{"compound": "VAsO3", "space_group": "Pnma", "method": "r2SCAN+U", "heat of formation [eV per atom]": -1.84}